Computed values

r2SCAN with HSE06 band edges gives Sb vacancy in Ba10Bi7Sb3O30 (space group P-1) (site 2i at 0.2 0.9 0.7) (remark: further charges may be stable) a transition level above valence band (+3/+1) of 0.06 eV, a transition level below conduction band (+3/+1) of 1.40 eV, a transition level above valence band (+1/-1) of 0.78 eV, a transition level below conduction band (+1/-1) of 0.67 eV, a transition level above valence band (-1/-3) of 0.86 eV and a transition level below conduction band (-1/-3) of 0.60 eV.
DFT (r2SCAN) predicts that Ra2ScReO6 (space group Fm-3m) has a field gradient Vzz (Ra) of -0.61 ×10²¹ V/m², a field gradient's asymmetry (Ra) of 0.00, a field gradient Vzz (Sc) of -0.07 ×10²¹ V/m², a field gradient's asymmetry (Sc) of 0.00, a quadrupole coupling size (Sc) of 0.348 MHz and a highest NQR line (Sc) of 0.075 MHz.